First-principles data

Within HSE, RbScHBP2O9 (P-1) is found to have a calculated band gap of 7.07 eV.
monoclinic Sr2AlGeAs (P2_1/m, no. 11) was studied in r²SCAN+rVV10 shifted to the HSE06 gap, where its refractive index at long wavelengths equals 3.51, its electronic permittivity equals 12.3, its refractive index at 589 nm equals 3.62, its birefringence at long wavelengths equals 0.693, its birefringence at 589 nm equals 0.208 and its onset of direct absorption at 1 per μm equals 1.15 eV.
Within r²SCAN, trigonal Y7Ru6Sn23 (P-3m1, no. 164) is found to have an electrons per atom (filled shells, Sn 5p) of 2.5 and a band centre from the Fermi level (filled shells, Sn 5p) of -2.69 eV.
Within r²SCAN+rVV10, a self-localized electron in monoclinic BaAgScSe3 (P2_1/m, no. 11) (remark: no self-trapped carrier was found) is found to have a trapping energy of 0.00 eV.
Mo2Mn6P3 (Pmmn) was studied in r²SCAN, where its electrons per atom (filled shells, Mo 4d) equals 5.5, its band centre from the Fermi level (filled shells, Mo 4d) equals -2.91 eV, its electrons per atom (filled shells, Mn 3d) equals 5.8, its band centre from the Fermi level (filled shells, Mn 3d) equals -2.56 eV, its electrons per atom (filled shells, P 3p) equals 3.7 and its band centre from the Fermi level (filled shells, P 3p) equals -5.53 eV.
monoclinic TlAuSnS3 (P2_1/m, no. 11) was studied in r²SCAN+rVV10, where its nearest neighbours (Au–S) equals 2.31 Å, its nearest neighbours (Sn–S) equals 2.48 Å and its nearest neighbours (Tl–S) equals 3.09 Å.
Within r²SCAN+rVV10, monoclinic Ba2Bi2O2Se3 (C2/m, no. 12) is found to have a rms displacement along one axis at 0 K (Ba) of 0.039 Å, a rms displacement along one axis at 0 K (Bi) of 0.035 Å, a rms displacement along one axis at 0 K (O) of 0.061 Å and a rms displacement along one axis at 0 K (Se) of 0.047 Å.
orthorhombic ErIrGe (Pnma, no. 62) was studied in r²SCAN, where its density equals 13.15 g/cm³, its energy above competing phases equals -39 meV/atom and its states at Fermi level equals 0.30 per eV per atom.
ZnSb2H4F16 (P-1) was studied in r²SCAN+rVV10, where its electrons per atom (filled shells, H 1s) equals 0.3, its band centre from the valence band top (filled shells, H 1s) equals -5.73 eV, its electrons per atom (filled shells, F 2p) equals 5.6 and its band centre from the valence band top (filled shells, F 2p) equals -1.87 eV.
WMoSe3S (P-6m2) was studied in HSE06+SOC, where its undoped Seebeck coefficient (600 K) equals -192 μV/K and its undoped Seebeck coefficient (900 K) equals -157 μV/K.
tetragonal RhAuZn2 (I4/mmm, no. 139) was studied in r²SCAN, where its permittivity at 633 nm (ε1) equals -5.1 and its permittivity at 633 nm (ε2) equals 14.
triclinic Ca2CuIrO6 (P-1, no. 2) was studied in r²SCAN+U, where its energy above hull equals 28 meV/atom, its density equals 6.15 g/cm³ and its formation energy with spin-orbit coupling equals -1.889 eV/atom.
Within r²SCAN shifted to the HSE06 gap, trigonal Rb3TlRu2O8 (P-3m1, no. 164) is found to have a calculated onset above band gap of 0.00 eV, an onset of direct absorption at 10 per μm of 2.68 eV, a direct absorption at 589 nm of 0.00 per μm and an efficiency of an ideal solar cell 0.5 μm thick by direct absorption of 11.2 %.
tetragonal NbRh2Co (P4/mmm, no. 123) was studied in DFT-LDA, where its volume equals 13.2 Å³/atom.
tetragonal Pt12InSn3 (P4/mmm, no. 123) was studied in r²SCAN, where its calculated band gap equals 0.00 eV.
BiCl5 (P63/mmc) was studied in MACE-MPA-0+D3(BJ) (machine-learned potential), where its volume equals 31.0 Å³/atom.
Within GGA-PBEsol, Na5H3F2 (C2/m) (remark: without LO-TO splitting) is found to have a highest zone-center phonon frequency of 862 cm-1.
KCuF5 (Immm) was studied in HSE, where its sizes of the largest moments within atomic spheres (Cu) equals 0.58 μB.
trigonal RuIr2 (P-3m1, no. 164) was studied in DFT-LDA, where its volume equals 13.7 Å³/atom.
Within r²SCAN, orthorhombic Ba2Sb2Te5 (C222_1, no. 20) is found to have a formation energy of -0.91 eV/atom.
Mg2MoRh3 (P4/mmm) was studied in r²SCAN, where its quadrupole coupling size (Mo) equals 1.06 MHz and its highest NQR line (Mo) equals 0.319 MHz.
a tetragonal Hf3Ge2(100)/cubic SrO(100) stack was studied in r²SCAN+rVV10 with HSE06 band edges (remark: this method failed a lab check: a barrier's change between two metals on one substrate), where its electron barrier equals 1.06 eV and its hole barrier equals 3.71 eV.
hexagonal CaAuP (P6_3/mmc, no. 194) was studied in MACE-MPA-0 (machine-learned potential), where its lowest optical phonon at the zone centre (negative if imaginary) equals 57.70 cm⁻¹.
Within HSE, N on S's site in ZrS3 (Cmcm) (site 8g at 0.2 0.91 0.25) is found to have a transition level above valence band (+1/0) of 0.07 eV, a transition level below conduction band (+1/0) of 1.76 eV, a transition level above valence band (0/-1) of 1.12 eV and a transition level below conduction band (0/-1) of 0.70 eV.